Calculated properties

Calculations on ZrSn2S6 (P-31m) (P-31m order with 33% unlike pairs) with rev-vdW-DF2 yield a ΔE relative to the P-31m ordered structure (67% unlike pairs) of -48.46 meV per atom.